DFT results

Sc$_{4}$O$_{5}$ in I4/m, #87 / r²SCAN, harmonic, at constant volume / harmonic vibrational heat capacity at 298 K calculated with r2SCAN 177.3 J/(mol K)